We ran SevenNet-l3i5 (machine-learned potential) on Ge<sub>4</sub>Ir<sub>5</sub>Ni<sub>3</sub> (Pmm2) (remark: doubtful: it relaxed to a cell whose proportions differ from the given one's by over 8%) and found that its volume of the conventional unit cell is 166.5 Å³ and its number of formula units Z is 1.